Computed values

At the r²SCAN level, tetragonal Ag2ZnGeS4 (I-42m) shows a cell volume (16 atoms) of 343.1 Å³.
According to PET-MAD-S 1.6 (machine-learned potential), hexagonal Zr2ZnAgIn2 (P-6m2) has a cell volume (Z = 1) of 120.0 Å³.